Compound	Space group	Case	Functional	Result
NaY(PO4)F	C2/m, No. 12	O-site N, 8j site at (0.19, 0.32, 0.65)	r2SCAN with HSE06 band edges	FWHM at 300 K of the luminescence from electron capture by a centre of charge 0 0.84 eV
NiV2O6	P-1	at 300 K	r2SCAN+U	heat-carrier mean free path (median) 33 nm; v_median of heat-carrying phonons 3.6 km/s; median heat-carrier lifetime 7.5 ps